Simulation summary

GGA-PBE predicts that Cr1 N2 Nb1 [P3m1, trigonal] has a volume of the conventional unit cell of 47.26 Å³, a number of formula units Z of 1 and a volume per atom of 11.81 Å³.
HSE06+D3 gives Br2 Ge1 I2 Mg1 [R3̄m, rhombohedral] a unit cell volume (hexagonal axes, 18 atoms) of 549.2 Å³.
PET-OMat-S (machine-learned potential) predicts that Au3 In1 Sb2 [I4/mmm, tetragonal] has a unit-cell volume of 286.3 Å³, a number of atoms in the cell of 12 and a volume per atom of 23.86 Å³.
r2SCAN meta-GGA predicts that Ge1 Ir3 Ni2 Si4 [Amm2, orthorhombic] has a unit cell volume (20 atoms) of 281.2 Å³.
r2SCAN meta-GGA gives ordered Mg₀.₅Zn₀.₅S [I4̄2d, tetragonal] a unit cell volume (16 atoms) of 337.6 Å³ and a volume per atom of 21.10 Å³.
rev-vdW-DF2 predicts that S2 Se4 Ta2 Zr1 [P3m1, trigonal] has a unit cell volume (Z = 1) of 204.6 Å³.
rVV10 gives titanium dibromide [P3̄m1, trigonal] a unit cell volume of 76.20 Å³ and a number of atoms in the cell of 3.
r2SCAN+D4 gives GaSe4Cl3 [P1] a cell volume (Z = 2) of 494.1 Å³.